r²SCAN gives BaAlSn2 (space group Cmcm) a formation energy relative to the convex hull of 47 meV per atom, a cohesive energy per atom of 3.51 eV per atom, a Fermi-level density of states of 0.37 per eV per atom, an unrenormalised electronic heat capacity coefficient of 3.48 mJ/(mol K²), a density of 5.46 g cm⁻³ and a heat of formation with spin-orbit effects included of -0.476 eV per atom. r²SCAN predicts that CoCaPN (space group P4/nmm, No. 129) has a formation energy relative to the convex hull of 0.0 meV per atom, a cohesive energy per atom of 4.86 eV per atom, a Fermi-level density of states of 0.24 per eV per atom, an unrenormalised electronic heat capacity coefficient of 2.24 mJ/(mol K²) and a density of 4.55 g cm⁻³. r²SCAN gives Y₆Se₂S₃ (space group R3̄m, No. 166) a formation energy relative to the convex hull of 11 meV per atom, a cohesive energy per atom of 5.48 eV per atom, a Fermi-level density of states of 0.51 per eV per atom, an unrenormalised electronic heat capacity coefficient of 13.2 mJ/(mol K²) and a density of 5.05 g cm⁻³. r²SCAN predicts that SrPd4B (space group Pnma) has a formation energy relative to the convex hull of 0.0 meV per atom, a cohesive energy per atom of 4.62 eV per atom, a Fermi-level density of states of 0.27 per eV per atom, an unrenormalised electronic heat capacity coefficient of 3.84 mJ/(mol K²) and a density of 8.69 g cm⁻³. r²SCAN predicts that Ho2Pd2Pb (space group P4/mbm) (remark: 4f levels left out) has a formation energy relative to the convex hull of 0.0 meV per atom, a Fermi-level density of states of 0.53 per eV per atom, an unrenormalised electronic heat capacity coefficient of 6.25 mJ/(mol K²), a density of 11.37 g cm⁻³ and a heat of formation with spin-orbit effects included of -0.922 eV per atom. r²SCAN predicts that SrCa2Pd9 (space group R-3m) has a formation energy relative to the convex hull of 0.0 meV per atom, a cohesive energy per atom of 4.15 eV per atom, a Fermi-level density of states of 0.75 per eV per atom, an unrenormalised electronic heat capacity coefficient of 21.2 mJ/(mol K²) and a density of 8.37 g cm⁻³. r²SCAN gives Cu₄ZrY (space group Pmmm, No. 47) a formation energy relative to the convex hull of 66 meV per atom, a cohesive energy per atom of 4.38 eV per atom, a Fermi-level density of states of 0.65 per eV per atom, an unrenormalised electronic heat capacity coefficient of 9.12 mJ/(mol K²) and a density of 7.27 g cm⁻³. r²SCAN gives Ir₂TbGe₂ (space group P4/nmm, No. 129) (remark: 4f levels left out) a formation energy relative to the convex hull of 3 meV per atom, a Fermi-level density of states of 0.45 per eV per atom, an unrenormalised electronic heat capacity coefficient of 5.25 mJ/(mol K²), a density of 12.9 g cm⁻³ and a heat of formation with spin-orbit effects included of -0.845 eV per atom.